{"compound": "trigonal Re2H", "space_group": "P-3m1, No. 164", "method": "DFT (PBEsol)", "thermal pressure coefficient at 300 K (PBEsol) [MPa/K]": 6.11, "PBEsol magnitude of the mean linear thermal expansivity at T = 300 K [×10⁻⁶ K⁻¹]": 5.6}